DFT results

N5TiV2Zr2 [R3m] by r2SCAN -> unit cell volume (hexagonal axes) 306.2 Å³, number of formula units Z 3
AgCuIr [P3m1] by PBEsol -> unit cell volume 42.09 Å³, number of atoms in the cell 3, volume per atom 14.03 Å³
B6Sc2Ta [P6/mmm] by r2SCAN -> cell volume V (Z = 1) 86.67 Å³
CrFeLi2O4 [C2/m] by HSE06 -> unit cell volume 141.9 Å³, number of formula units Z 2
AsC4La4P3Zn8 [I4mm] by MACE-MPA-0 (machine-learned potential) -> unit cell volume 738.8 Å³, number of atoms in the cell 40, volume per atom 18.47 Å³
Cu3Au-type Ag3Au by PET-OMAD-S (machine-learned potential) -> conventional cell volume (4 atoms) 66.59 Å³, volume per atom 16.65 Å³
CSi9 [R3m] by HSE06 -> unit cell volume (hexagonal axes, Z = 3) 543.4 Å³
FeHfMnRh [F-43m] by PET-OMat-S (machine-learned potential) -> volume of the conventional unit cell 233.1 Å³, number of formula units Z 4, volume per atom 14.57 Å³
AlInP2 [P3m1] by LDA -> conventional cell volume 89.02 Å³, number of formula units Z 1, volume per atom 22.25 Å³
ordered Zn0.25Cd0.75O [Pm-3m] by vdW-DF3-opt2 -> volume of the unit cell (8 atoms) 100.6 Å³
KLiMoO4 [I-4] by PBEsol -> unit cell volume (Z = 2) 263.9 Å³, volume per atom 18.85 Å³
RbLiTeO3·2H2O [P1] by r2SCAN -> cell volume V 159.8 Å³, number of formula units Z 1
F4PrRb [Pnma] by r2SCAN+rVV10 -> unit cell volume 385.2 Å³, number of atoms in the cell 24
Al5Cu [P2/m] by PBEsol -> unit cell volume (6 atoms) 91.44 Å³
S2W [R-3m] by GFN1-xTB (tight binding) -> volume of the unit cell (hexagonal axes, Z = 3) 148.1 Å³
CaMgTe2 [P4/mmm] by PBEsol -> cell volume V 114.8 Å³, number of atoms in the cell 4